Computed values

Calculations on NiCo3Te8 (space group C2/m) with r²SCAN+rVV10 yield a nearest neighbours (Co–Te) of 2.53 Å and a nearest neighbours (Ni–Te) of 2.56 Å.
Calculations on MgF2·2H2O (space group C2/m) with r²SCAN+rVV10 yield an energy above hull of 13 meV/atom, a cohesive energy of 4.06 eV/atom and a density of 2.27 g/cm³.
Calculations on La3AgSiTe7 (space group P63) with r²SCAN+rVV10 yield a mean Bader charge (Ag) of 0.00 e, a mean Bader charge (La) of 1.74 e, a mean Bader charge (Si) of 0.88 e and a mean Bader charge (Te) of -0.87 e.
With r²SCAN+rVV10, we obtain for BaSrHgSb2 (space group Cmc21) a bulk modulus of 35 GPa.
With r²SCAN+U, we obtain for Ni₂Fe₃SbP₆O₂₄ (space group #146) an elastic constant (C11) of 250 GPa, an elastic constant (C12) of 121 GPa, an elastic constant (C13) of 90.9 GPa, an elastic constant (C33) of 205 GPa, an elastic constant (C44) of 53.6 GPa and an elastic constant (C14) of 0.8 GPa.
Calculations on Fe₃YSr₂O₈ (space group #123) with r²SCAN+U yield a net magnetic moment of 0.00 μB/atom.
Calculations on NiHo₂BaO₅ (space group #71) with r²SCAN+U yield a nearest neighbours (Ni–O) of 1.88 Å, a nearest neighbours (Ho–O) of 2.23 Å and a nearest neighbours (Ba–O) of 2.86 Å.
With r²SCAN with HSE06 band edges, we obtain for a-ZrO₂ covered by largely disordered Pb (remark: a learned potential made the glass; doubtful) a hole barrier of 3.89 eV.